First-principles data

Task: estimate the the study of a defect (r2SCAN+rVV10, against HSE06's band edges, with one trapped carrier's self-interaction removed) result for S-site P (P_S) in InAlS3 (space group #186).
Answer: defect formation enthalpy at mid-gap EF under the growth conditions most favourable to the defect 0.84 eV, acceptor-related emission peak energy 1.28 eV and defect capture barrier Eb (classical) 0.78 eV

Task: estimate the PW91 result for rock-salt BaS (space group Fm-3m) (+1% biaxial strain in the (001) plane).
Answer: harmonic average of the effective mass of holes over crystal directions 0.604 m_e

Task: estimate the PBEsol, harmonic result for RbScInSe3 (space group C2/m).
Answer: lowest Γ-point optical phonon frequency (PBEsol, negative if imaginary) 43 cm-1, PBEsol wavenumber of the highest mode at q = 0 with no LO-TO correction 263 cm-1, lowest phonon frequency at cell-doubling q-points (PBEsol, negative if imaginary) 16 cm-1, PBEsol frequency of the most unstable phonon mode (negative, or 0 if no mode is unstable) 0 cm-1, highest phonon frequency calculated with PBEsol 273 cm-1 and PBEsol mean phonon frequency ⟨ω⟩ 127 cm-1

Q: What does hybrid DFT (HSE06) give for enargite-type copper thiophosphate?
A: The theoretical Eg is 2.24 eV.

Task: estimate the r2SCAN+rVV10 result for LiBaI3 (space group #63).
Answer: heat of formation -1.80 eV/atom

Task: estimate the r2SCAN+U result for K2MnO4 (space group C2/m).
Answer: density 2.83 g/cm3
As measured, K2MnO4 (Pnma) has a density of 2.8 g/cm³ (296 K).

Task: estimate the AM05 result for Mg5Al3 (space group #38).
Answer: density of electronic states g(E) within roughly 0.4 eV on either side of the Fermi level 0.420 states/eV per atom

Q: What does DFT (r2SCAN) give for K2(N3)Br (space group #127)?
A: The density is 2.58 g/cm3, the energy above the convex hull of competing phases is 13 meV per atom and the energy of cohesion is 3.68 eV/atom.

Q: What does rSCAN give for Sc4S3N (space group #221)?
A: The density of electronic states g(E) within roughly 0.4 eV on either side of the Fermi level is 0.371 states/eV per atom.

Q: What does DFT-PBEsol give for ZnSiN2 (space group R-3m) (+2% biaxial strain in the (11-20) plane)?
A: The theoretical Eg is 2.01 eV.

Task: estimate the DFT (LDA) result for ZrSnS3Se (space group #156) (at the lattice parameters of WSnS3Se).
Answer: theoretical Eg 0.00 eV

Task: estimate the DFT (r2SCAN) result for LuMgPd (space group #189).
Answer: width of the energy window where the principal components of Re ε differ in sign 0.00 eV, C*ab 7, L* value 83, colour coordinate a* -2, CIE 1976 colour parameter b* 6 and minimum plasma energy over polarizations 3.03 eV

Q: What does DFT (r2SCAN) give for AgTi (space group #141)?
A: The net spin moment is 0.81 Bohr magnetons per atom.

Q: What does DFT (r2SCAN) give for Na3Cu3OTe2 (space group #157)?
A: The ε_inf is 7.56, the lowest optic-mode frequency ω_opt,min is 32 cm-1, the highest optical phonon frequency for q → 0 including the nonanalytic term is 438 cm-1 and the frequency of Na vibrating in phase with its periodic images is 152 cm-1.

Task: estimate the rev-vdW-DF2 result for Li2ThSe3 (space group #146).
Answer: density 5.12 g/cm3 and energy above the convex hull of competing phases 54 meV per atom

Task: estimate the DFT-PBE result for YGaN2 (space group #156).
Answer: effective mass of electrons 0.13 m_e

Task: estimate the r2SCAN+rVV10 result for WSCl4 (tungsten thiotetrachloride) (space group #79).
Answer: net spin moment 0.00 Bohr magnetons per atom

Q: What does DFT (r2SCAN) give for Hf2MoTc3 (space group R-3m)?
A: The theoretical Eg is 0.00 eV.

Task: estimate the GFN1-xTB (tight binding) result for CaF2-type cobalt disilicide (uniaxial strain ε = +1% along [110]).
Answer: energy difference ΔE with respect to the unstrained lattice 0.608 meV per atom and uniaxial stress σ (positive in tension) 1.385 GPa

Q: What does DFT-PBE give for Ba3SiS5 (space group #140)?
A: The density is 4.05 g/cm3, the energy above the convex hull of competing phases is 23 meV per atom and the energy of cohesion is 4.57 eV/atom.
In experiments on Ba3SiS5 (Pnma), the density is 4.04 g/cm³ (X-ray diffraction).

Task: estimate the hybrid DFT (HSE06) result for β-Pb3(PO4)2 (space group R-3m).
Answer: theoretical minimum direct energy gap 4.78 eV

Task: estimate the r2SCAN+U result for Cs2MgFeO4 (space group I-4).
Answer: density 4.68 g/cm3

Q: What does PBE+D3 give for a two-dimensional structure of 1T-tin diselenide (4-layer slab)?
A: The energy of cleavage is 0.32 J m⁻².

Task: estimate the DFT (r2SCAN) result for V2C (divanadium carbide) (space group #60).
Answer: transport spin polarization (negative if minority spins dominate) 0.0 %, lowest intraband plasma frequency over all polarization directions 2.06 eV, largest principal plasma frequency 2.75 eV, ρλ 19.8 10⁻¹⁶ Ω m², ρλ along the best axis 17.1 10⁻¹⁶ Ω m² and worst-axis ρλ product 27.3 10⁻¹⁶ Ω m²